Simulation summary

[r2SCAN+rVV10] Ag3AsSe4 (I-42m): wavelength (dip in reflectance) = 700 nm, reflectance (dip in reflectance) = 21 %
[r2SCAN] B2 FeRh (Pm-3m): wavelength (dip in reflectance) = 580 nm, reflectance (dip in reflectance) = 54 %
[r2SCAN+rVV10] CaAs (P63/mmc): wavelength (dip in reflectance) = 570 nm, reflectance (dip in reflectance) = 31 %
[r2SCAN] YZrRhCu (F-43m): wavelength (dip in reflectance) = 450 nm, reflectance (dip in reflectance) = 34 %
[r2SCAN] Ba2LuO4 (I4/mmm): wavelength (dip in reflectance) = 480 nm, reflectance (dip in reflectance) = 4 %
[r2SCAN] Y2C (P63/mmc): wavelength (dip in reflectance) = 400 nm, reflectance (dip in reflectance) = 32 %
[r2SCAN] VIrAl2 (P4/mmm): wavelength (dip in reflectance) = 480 nm, reflectance (dip in reflectance) = 47 %
[r2SCAN] Ca2Cu3AgSb4 (P-4m2): wavelength (dip in reflectance) = 680 nm, reflectance (dip in reflectance) = 34 %